Calculations on clinopyroxene SrMnGe2O6 (at a temperature of 600 K) with r2SCAN+U yield a cubic forces at classical thermal displacements percent of harmonic of 23, a four phonon percent of heat carrying phonons scattering of 10 and a tunnelling percent of conductivity of 23. Calculations on La2CoCu in P4/mmm with r²SCAN yield an interband ε2 (3 eV) of 14 and an interband ε2 (5 eV) of 8.6. Calculations on MgSi2B12 in Cmc21 with r²SCAN yield a density of 2.47 g/cm³, an energy above competing phases of 24 meV/atom and a cohesive energy of 5.80 eV/atom. Calculations on CsKGeSe2S in C2/m with r2SCAN+rVV10 yield a mean electron effective mass of 0.98 m_e. With r²SCAN, we obtain for vacancy-mediated oxygen diffusion on the nitrogen sublattice in hexagonal boron nitride (charge state +2) (remark: The guest and the vacancy have formal charges of one sign, so they may repel, and be kept together only by the definition; At the highest saddle the closed shell isn't the lowest electronic state; this method missed its lab check) a migration barrier (within the (0 0 1) plane) of 5.78 eV. Calculations on a substitutional nitrogen impurity at the oxygen site (N_O) in ordered Mg0.125Zn0.875O in Cm (2a site at (0.28, 0, 0.67)) with r2SCAN with HSE06 band edges yield an emission width at 300 K (hole capture at charge -1) of 0.40 eV. Calculations on Sr2Ir4SnSb3 in P-4m2 with r²SCAN yield a mean Bader basin volume (Sr) of 18.1 Å³, a mean Bader basin volume (Ir) of 24.9 Å³, a mean Bader basin volume (Sn) of 19.0 Å³ and a mean Bader basin volume (Sb) of 21.5 Å³. With HSE06, we obtain for Cd on Ge's site in amorphous GeO2 (remark: this method missed its lab check; a learned potential made the glass) a standard deviation over sites of the vertical level above valence band (charge -1 to -2) of 0.45 eV and a standard deviation over sites of the vertical level above valence band (charge -2 to -1) of 0.45 eV. Calculations on BaCuSi2P3 in P21/m with r²SCAN yield a band centre from the valence band top (filled shells, P 3p) of -3.13 eV. Calculations on AgGa5Bi in P4/mmm with r²SCAN yield a mean Bader charge (Ag) of -0.24 e, a mean Bader charge (Ga) of 0.04 e and a mean Bader charge (Bi) of 0.06 e. With r²SCAN, we obtain for Sc2Nb2C3 in C2/m an elastic constant (C46) of 14.0 GPa. With LDA, we obtain for SrAg2Se2 in P-3m1 a volume of 23.1 Å³/atom. Calculations on NaYMgCl6 in P-31c with r2SCAN+rVV10 yield an electron density of states mass of 7.8 m_e, an effective density of conduction states at 300 K of 5.4e+20 per cm³, a distance to the next conduction band of 0.00 eV, a hole mass of 2.9 m_e, a hole density of states mass of 6.2 m_e and an effective density of valence states at 300 K of 3.9e+20 per cm³. Calculations on a francium vacancy (V_Fr) in Fr3Lu(PO4)2 in P-3m1 (2d position, fractional coordinates 1/3, 2/3, 0.23) with r2SCAN with HSE06 band edges (remark: further charges may be stable) yield a unpaired electrons (charge 0) of 1 and a unpaired electrons (charge -1) of 0.00. Calculations on Ba2ScTaS6 in P21/c with r²SCAN yield a bulk modulus of 76 GPa. Calculations on Y2TiPt3Ge4 in P-4m2 with r²SCAN yield a states at the Fermi level per eV per atom of its element (Y 4d) of 0.37, a states at the Fermi level per eV per atom of its element (Ti 3d) of 1.12, a states at the Fermi level per eV per atom of its element (Pt 5d) of 0.20, a states at the Fermi level per eV per atom of its element (Ge 4s) of 0.030 and a states at the Fermi level per eV per atom of its element (Ge 4p) of 0.19.